First-principles data

gamma-silver tungsten oxide in Fd-3m, cubic; hybrid DFT (HSE06); volume of the unit cell (Z = 8) 840.0 Å³; volume per atom 15.00 Å³
monoclinic ScMg3Pd6 in P21/m, monoclinic; DFT (r2SCAN); volume of the unit cell (Z = 2) 315.8 Å³; volume per atom 15.79 Å³
FeCo2Rh in I4/mmm; DFT (PBEsol); cell volume (Z = 2) 92.01 Å³
orthorhombic BaFe2Nb2O9 in Fmm2, orthorhombic; r2SCAN+U; volume of the conventional unit cell (Z = 4) 800.8 Å³
rhombohedral In2GeS in R-3m, rhombohedral; DFT (LDA); cell volume V (hexagonal axes) 255.5 Å³; number of formula units Z 3
tetragonal TaAg8 in I4/mmm, tetragonal; GFN1-xTB (tight binding); unit cell volume (Z = 2) 325.8 Å³; volume per atom 18.10 Å³
triclinic Mg3MoN4 in P-1, triclinic; DFT (r2SCAN); cell volume 164.3 Å³; number of formula units Z 2; volume per atom 10.27 Å³
hexagonal CsNd3Se4 in P63/mmc, hexagonal; r2SCAN+rVV10; unit cell volume 478.7 Å³; number of formula units Z 2; volume per atom 29.92 Å³
Ir2CuAl in Fm-3m; DFT (PBEsol); cell volume V (Z = 4) 209.0 Å³
orthorhombic Mo4W3Al in Pmmm, orthorhombic; EAM (force field); unit cell volume (8 atoms) 128.4 Å³
wurtzite magnesium selenide in P63mc, hexagonal; MS2; cell volume 104.7 Å³; number of formula units Z 2
tetragonal SrMgZnGa2 in I-4m2, tetragonal; DFT (PBEsol); volume of the unit cell (Z = 2) 213.9 Å³
orthorhombic silicon monotelluride (SiTe) in Cmc21, orthorhombic; DFT (LDA) (remark: doubtful: it relaxed to a cell whose proportions differ from the given one's by over 8%); volume of the conventional unit cell 210.9 Å³; number of formula units Z 4
triclinic NbSiSe4Br4 in P-1, triclinic; DFT (r2SCAN); cell volume V (Z = 2) 663.2 Å³
D022 hafnium trialuminide; hybrid DFT (HSE06); volume of the conventional unit cell (Z = 2) 137.4 Å³
CoNi2Cu2 in C2; PET-OMat-S (machine-learned potential); unit cell volume (Z = 2) 111.5 Å³
tetragonal SrNiGeN in P4/nmm, tetragonal; DFT (r2SCAN); volume of the unit cell 130.2 Å³; number of atoms in the cell 8
cubic MoFe2Al in Fm-3m, cubic; DFT (PBEsol) (remark: not the ground state); unit cell volume (16 atoms) 192.9 Å³; volume per atom 12.05 Å³
Sr2SnSiO6 in Fm-3m; DFT (r2SCAN); unit cell volume 456.0 Å³; number of atoms in the cell 40; volume per atom 11.40 Å³
tetragonal Fe4OF6 in P42/nmc, tetragonal; r2SCAN+U; volume of the unit cell (22 atoms) 248.8 Å³
Ca2ScNbO6 in I4/m; CHGNet 0.3.0+D3(BJ) (machine-learned potential); unit cell volume (20 atoms) 249.7 Å³; volume per atom 12.49 Å³
triclinic KNa3Ba2Sn2O8 in P1, triclinic; PBE+D3(BJ); unit-cell volume 257.6 Å³; number of formula units Z 1
monoclinic Mg3ZnS4 in C2/m, monoclinic; DFT (PBEsol); conventional cell volume 271.9 Å³; number of formula units Z 2
monoclinic HfTiSiGe in Pm, monoclinic; MACE-MPA-0 (machine-learned potential); unit cell volume 132.6 Å³; number of formula units Z 2